First-principles data

r2SCAN meta-GGA run on YRh₄In₃ (#166) (remark: metallic, and in good metals electrons carry most of the heat) finished: bulk over shear modulus = 2.81, longitudinal sound speed = 4.72 km/s, transverse sound speed = 2.32 km/s, mean sound speed = 2.60 km/s, Debye temperature = 300 K, minimum lattice thermal conductivity = 0.78 W/(m K)
r2SCAN meta-GGA run on W₃CrB₄ (#44) (remark: metallic, and in good metals electrons carry most of the heat) finished: bulk over shear modulus = 1.49, longitudinal sound speed = 6.77 km/s, transverse sound speed = 4.03 km/s, mean sound speed = 4.46 km/s, Debye temperature = 617 K, minimum lattice thermal conductivity = 1.8 W/(m K)
r2SCAN meta-GGA run on Zr₃Co₂Rh (#123) (remark: metallic, and in good metals electrons carry most of the heat) finished: bulk over shear modulus = 2.53, longitudinal sound speed = 5.28 km/s, transverse sound speed = 2.69 km/s, mean sound speed = 3.01 km/s, Debye temperature = 349 K, minimum lattice thermal conductivity = 0.90 W/(m K)
r2SCAN+rVV10 run on HgZnTe₂ (#26) finished: bulk over shear modulus = 2.64, longitudinal sound speed = 3.20 km/s, transverse sound speed = 1.60 km/s, mean sound speed = 1.80 km/s, Debye temperature = 170 K, minimum lattice thermal conductivity = 0.36 W/(m K)
r2SCAN+rVV10 run on Ag₂MgGaTe₄ (#82) (remark: metallic, and in good metals electrons carry most of the heat) finished: bulk over shear modulus = 5.69, longitudinal sound speed = 3.20 km/s, transverse sound speed = 1.21 km/s, mean sound speed = 1.37 km/s, Debye temperature = 130 K, minimum lattice thermal conductivity = 0.32 W/(m K)
r2SCAN meta-GGA run on Nb₅Al₃ (#140) (remark: metallic, and in good metals electrons carry most of the heat) finished: bulk over shear modulus = 2.47, longitudinal sound speed = 6.19 km/s, transverse sound speed = 3.17 km/s, mean sound speed = 3.55 km/s, Debye temperature = 410 K, minimum lattice thermal conductivity = 1.0 W/(m K)
r2SCAN+rVV10 run on Ba₂CrS₃ (#62) finished: bulk over shear modulus = 2.16, longitudinal sound speed = 4.15 km/s, transverse sound speed = 2.22 km/s, mean sound speed = 2.48 km/s, Debye temperature = 247 K, minimum lattice thermal conductivity = 0.53 W/(m K)
r2SCAN meta-GGA run on Hf₃Mo₂Pd (#65) (remark: metallic, and in good metals electrons carry most of the heat) finished: bulk over shear modulus = 2.85, longitudinal sound speed = 4.34 km/s, transverse sound speed = 2.13 km/s, mean sound speed = 2.39 km/s, Debye temperature = 271 K, minimum lattice thermal conductivity = 0.70 W/(m K)
r2SCAN meta-GGA run on HfZrAg₃ (#129) (remark: metallic, and in good metals electrons carry most of the heat) finished: bulk over shear modulus = 2.55, longitudinal sound speed = 4.28 km/s, transverse sound speed = 2.17 km/s, mean sound speed = 2.43 km/s, Debye temperature = 271 K, minimum lattice thermal conductivity = 0.67 W/(m K)
r2SCAN meta-GGA run on NdVGe₃ (#194) (remark: metallic, and in good metals electrons carry most of the heat) finished: bulk over shear modulus = 1.45, longitudinal sound speed = 5.03 km/s, transverse sound speed = 3.02 km/s, mean sound speed = 3.34 km/s, Debye temperature = 371 K, minimum lattice thermal conductivity = 0.86 W/(m K)
r2SCAN meta-GGA run on Ca₂Au₃Ga₆ (#189) (remark: metallic, and in good metals electrons carry most of the heat) finished: bulk over shear modulus = 2.60, longitudinal sound speed = 3.72 km/s, transverse sound speed = 1.88 km/s, mean sound speed = 2.11 km/s, Debye temperature = 230 K, minimum lattice thermal conductivity = 0.56 W/(m K)
r2SCAN+rVV10 run on TlBaPS₄ (#11) finished: bulk over shear modulus = 1.76, longitudinal sound speed = 2.94 km/s, transverse sound speed = 1.67 km/s, mean sound speed = 1.85 km/s, Debye temperature = 185 K, minimum lattice thermal conductivity = 0.39 W/(m K)
r2SCAN meta-GGA run on ScZn₂Sn₂ (#63) (remark: metallic, and in good metals electrons carry most of the heat) finished: bulk over shear modulus = 1.99, longitudinal sound speed = 4.25 km/s, transverse sound speed = 2.33 km/s, mean sound speed = 2.60 km/s, Debye temperature = 287 K, minimum lattice thermal conductivity = 0.68 W/(m K)
r2SCAN meta-GGA run on Y₂Ir₃PdGe₄ (#115) (remark: metallic, and in good metals electrons carry most of the heat) finished: bulk over shear modulus = 3.71, longitudinal sound speed = 4.52 km/s, transverse sound speed = 2.01 km/s, mean sound speed = 2.27 km/s, Debye temperature = 259 K, minimum lattice thermal conductivity = 0.70 W/(m K)
r2SCAN meta-GGA run on CuIn₄SnS₈ (#160) (remark: metallic, and in good metals electrons carry most of the heat) finished: bulk over shear modulus = 2.87, longitudinal sound speed = 4.69 km/s, transverse sound speed = 2.29 km/s, mean sound speed = 2.57 km/s, Debye temperature = 272 K, minimum lattice thermal conductivity = 0.65 W/(m K)
r2SCAN+rVV10 run on Cs₂Cu₂ZrTe₄ (#21) finished: bulk over shear modulus = 1.58, longitudinal sound speed = 2.99 km/s, transverse sound speed = 1.75 km/s, mean sound speed = 1.94 km/s, Debye temperature = 180 K, minimum lattice thermal conductivity = 0.35 W/(m K)